First-principles data

[r2SCAN meta-GGA] TlInHfF6 in P42nm: closest Hf–F contact distance = 1.98 angstrom, closest In–F contact distance = 2.47 angstrom, closest Tl–F contact distance = 2.57 angstrom
[HSE06 hybrid DFT] LaTi2PdAu in I4mm, on the lattice of LaTi2PdRh (remark: without LO-TO splitting): ω_max(Γ) = 271 cm⁻¹
[r2SCAN meta-GGA] tetragonal Ca2RuAgN in P4/mmm, tetragonal: Ca 3d partial density of states at the Fermi level per eV per Ca atom = 0.29, Ru 4d partial density of states at the Fermi level per eV per Ru atom = 0.65, Ag 4d partial density of states at the Fermi level per eV per Ag atom = 0.029, N 2p partial density of states at the Fermi level per eV per N atom = 0.18
[DFT (PBEsol)] CdCN2 in I-42d, +1.5% biaxial strain in the (100) plane, other dimensions held: lowest ω_opt(Γ) (< 0 if imaginary) = 35.77 cm⁻¹
[r²SCAN+rVV10] SrPb5Br12 in C2/m: electron m* (∥ a) = 0.38 m_0, b-axis electron effective mass = 0.38 m_0
[r2SCAN meta-GGA] orthorhombic AgMgPt2O6 in Cmmm, orthorhombic, at 300 K: v_median of heat carriers along the axis of largest κ = 2.7 km s⁻¹, median lifetime of heat-carrying phonons along the direction of highest thermal conductivity = 16 ps
[r2SCAN meta-GGA] Ti4GeC3 MAX phase, (10-10) slab, terminated by Ge (out of Ti2GeC2), with 2 Ti (out of Ti4C2), 2 C (out of Ti2GeC2), Ti2Ge (out of Ti2GeC2), Ti2C2 (out of Ti4C2), Ti2C2 (out of Ti2GeC2) and Ti2GeC2 beneath: out-of-plane displacement of outer germanium atoms (positive away from the slab centre) = -0.12 angstrom
[r²SCAN + spin-orbit coupling] monoclinic As2S5 in C2/c, monoclinic: undoped electrical conductivity over relaxation time at 900 K = 0.0011 ×10¹⁸ per Ω m s
[r²SCAN+rVV10] K3Cr3TaSe8 in R-3m: magnitude of e²qQ/h at the Cr site = 8.38 MHz, max. NQR freq. (Cr) = 4.19 MHz
[r²SCANh] orthorhombic TiPoO4 in Pnc2, orthorhombic: net spin moment = 0.00 μB/atom
[r²SCAN+rVV10] orthorhombic Cs3CuCl4 in Pmn21, orthorhombic: main component Vzz of the EFG tensor at Cu = 13.3 ×10²¹ V/m², EFG asymmetry parameter η at the Cu site = 0.03, magnitude of e²qQ/h at the Cu site = 70.5 MHz, max. NQR freq. (Cu) = 35.3 MHz
[r2SCAN meta-GGA] rhombohedral LaSb5O12 in R-3m, rhombohedral, Pb incorporated on the Sb sublattice (6-fold site), 1 in 10: cell parameter a = 7.345 angstrom, unit cell dimension c = 16.64 angstrom, mean dopant–neighbour distance over the 6 closest atoms = 2.147 angstrom, volumetric strain based on volume per atom = 1.799 %
[r²SCAN+rVV10 with HSE06 band edges] PtS2(0001)/BAs(111)B interface: VBO (film relative to the substrate) = -0.23 eV, CBO (film relative to the substrate) = -0.78 eV
[r2SCAN meta-GGA] a-Si17.9La13.8Al4.7O63.6 (remark: a learned potential made the glass): formation energy per atom = -3.284 eV per atom
[r²SCAN+rVV10] monoclinic KAsBr4 in C2/c, monoclinic: calculated direct band gap = 3.01 eV
[vdW-DF2] tetragonal Zr2Cu in I4/mmm, tetragonal: calculated band gap Eg = 0.00 eV [expt.: band gap 0 eV (a metal, no gap)]
[r²SCAN+rVV10] amorphous tin-germanium-antimony-selenium (13 at.% Sn, 18 at.% Ge, 6 at.% Sb and 63 at.% Se) (remark: a learned potential made the glass): dielectric constant (electronic part) = 8.16, static dielectric constant = 15.9
[r2SCAN meta-GGA] tetragonal K2GeCl6 in I4/m, tetragonal, +4.5% shear strain between [100] and [001]: lowest ω_opt(Γ) (< 0 if imaginary) = 28.15 cm⁻¹, relative permittivity εr (electronic contribution, averaged over directions) = 2.831, directionally averaged long-wavelength refractive index = 1.683
[r2SCAN meta-GGA] Sr2Ag2IrO6 in C2/m: ⟨V_Bader⟩(Ag) = 27.1 Å3, ⟨V_Bader⟩(Sr) = 17.8 Å3, ⟨V_Bader⟩(Ir) = 10.8 Å3, ⟨V_Bader⟩(O) = 15.2 Å3
[r2SCAN meta-GGA] monoclinic K3Cr4O12(PO4) in Cc, monoclinic: O 2p electron count per atom (filled states) = 4.7, centre of gravity of the occupied O 2p states with respect to the top of the valence band = -2.13 eV
[r²SCAN+U+rVV10] Rb3LiMn2Br8 in P-3m1: Rb 4p electron count per atom (filled states) = 6.0, centre of gravity of the occupied Rb 4p states with respect to the top of the valence band = -9.67 eV, Mn 3d electron count per atom (filled states) = 5.2, centre of gravity of the occupied Mn 3d states with respect to the top of the valence band = -2.87 eV, Br 4p electron count per atom (filled states) = 5.7, centre of gravity of the occupied Br 4p states with respect to the top of the valence band = -1.56 eV
[r²SCAN+rVV10 with HSE06 band edges] P63/mmc Cr2AlC(0001) on I-42m Zr3GeO8(101) (remark: this method failed a lab check: a barrier's change between two metals on one substrate): Schottky barrier height for electrons = 1.31 eV, Schottky barrier height for holes = 4.41 eV
[r²SCAN+U] Sr4CrTa3O12 in Im-3m: ratio of absorption cross-section to particle volume for a small sphere suspended in water at wavelengths of 400 to 700 nm = 2.4 μm²/μm³, ratio of absorption cross-section to particle volume for a small sphere suspended in water at wavelengths of 700 to 1350 nm = 27 μm²/μm³
[r²SCAN+rVV10] K2Te(111)/Si(111) stack, fit 2: shortest interfacial contact distance = 2.76 angstrom